Calculated properties

When a magnesium vacancy in In2Mg2Se5 in P-3m1 is calculated with r2SCAN+rVV10 with HSE06 band edges, the no. of unpaired e⁻ (charge +4) is 0.00, the no. of unpaired e⁻ (charge +3) is 1, the no. of unpaired e⁻ (charge +2) is 0.00, the no. of unpaired e⁻ (charge 0) is 0.00, the no. of unpaired e⁻ (charge -1) is 1 and the no. of unpaired e⁻ (charge -2) is 0.00.

We ran r2SCAN with HSE06 band edges on a sulfur vacancy in CdAg2SiSe2S2 in C2 and found that its no. of unpaired e⁻ (charge +2) is 0.00, its no. of unpaired e⁻ (charge 0) is 0.00 and its no. of unpaired e⁻ (charge -1) is 1.

We ran r2SCAN with HSE06 band edges on a substitutional titanium impurity at the tantalum site in Ni3Ta2S8 in Pbam and found that its no. of unpaired e⁻ (charge 0) is 1 and its no. of unpaired e⁻ (charge -1) is 0.00.

When a substitutional manganese impurity at the magnesium site in MgCu2SiSeS3 in Cm is calculated with r2SCAN with HSE06 band edges, the no. of unpaired e⁻ (charge 0) is 5.

We ran r2SCAN with HSE06 band edges on a barium antisite on the yttrium site in Ba2YC2O6F3 in Pbcn (remark: further charges may be stable) and found that its no. of unpaired e⁻ (charge 0) is 1 and its no. of unpaired e⁻ (charge -1) is 0.00.

When a sulfur antisite on the germanium site in germanium(IV) sulfide (GeS2) in P4_2/nmc is calculated with r2SCAN+rVV10 with HSE06 band edges, the no. of unpaired e⁻ (charge +2) is 0.00, the no. of unpaired e⁻ (charge +1) is 1, the no. of unpaired e⁻ (charge 0) is 0.00, the no. of unpaired e⁻ (charge -1) is 1 and the no. of unpaired e⁻ (charge -2) is 0.00.

We ran r2SCAN with HSE06 band edges on hydrogen at an interstitial site in 3R-copper(I) aluminate and found that its no. of unpaired e⁻ (charge +1) is 0.00, its no. of unpaired e⁻ (charge 0) is 1 and its no. of unpaired e⁻ (charge -1) is 0.00.

We ran r2SCAN with HSE06 band edges on a substitutional aluminum impurity at the beryllium site in GaBeCuSe3 in Cm (remark: further charges may be stable) and found that its no. of unpaired e⁻ (charge +1) is 0.00 and its no. of unpaired e⁻ (charge 0) is 1.

We ran r2SCAN with HSE06 band edges on S on F's site in SbO2F in Cc (remark: further charges may be stable) and found that its no. of unpaired e⁻ (charge +3) is 0.00, its no. of unpaired e⁻ (charge +1) is 0.00, its no. of unpaired e⁻ (charge 0) is 1 and its no. of unpaired e⁻ (charge -1) is 0.00.

When a hafnium antisite on the barium site in BaHfB2O6 in R-3c is calculated with r2SCAN with HSE06 band edges, the no. of unpaired e⁻ (charge +2) is 0.00, the no. of unpaired e⁻ (charge +1) is 1, the no. of unpaired e⁻ (charge 0) is 0.00, the no. of unpaired e⁻ (charge -1) is 1, the no. of unpaired e⁻ (charge -2) is 0.00 and the no. of unpaired e⁻ (charge -3) is 1.

We ran r2SCAN with HSE06 band edges on a substitutional chlorine impurity at the oxygen site in yttrium molybdate (Y2Mo3O12) in P-42_1m (8f lattice site located at 0.04, 0.81, 0.1) and found that its no. of unpaired e⁻ (charge +1) is 0.00 and its no. of unpaired e⁻ (charge 0) is 1.

We ran r2SCAN with HSE06 band edges on Si on Al's site in Al2S3 in I41/amd (site 8c at 0 0 0) (remark: further charges may be stable) and found that its no. of unpaired e⁻ (charge +1) is 0.00 and its no. of unpaired e⁻ (charge 0) is 1.

We ran r2SCAN with HSE06 band edges on a substitutional zirconium impurity at the bismuth site in high-temperature monoclinic bismuth(III) phosphate and found that its no. of unpaired e⁻ (charge +1) is 0.00, its no. of unpaired e⁻ (charge 0) is 1 and its no. of unpaired e⁻ (charge -1) is 0.00.

When Ag vacancy in chalcopyrite AgAlS2 in I-42d is calculated with r2SCAN with HSE06 band edges (remark: further charges may be stable), the no. of unpaired e⁻ (charge 0) is 1 and the no. of unpaired e⁻ (charge -1) is 0.00.

We ran r2SCAN with HSE06 band edges on a gallium interstitial in monoclinic gallium sesquisulfide in Cc (remark: further charges may be stable) and found that its no. of unpaired e⁻ (charge +3) is 0.00, its no. of unpaired e⁻ (charge +1) is 0.00, its no. of unpaired e⁻ (charge 0) is 1, its no. of unpaired e⁻ (charge -1) is 0.00 and its no. of unpaired e⁻ (charge -3) is 0.00.

We ran r2SCAN with HSE06 band edges on a germanium vacancy in ordered Ge0.4375Si0.5625 in Pm (1a site at (0.63, 0, 0.63)) and found that its no. of unpaired e⁻ (charge 0) is 2.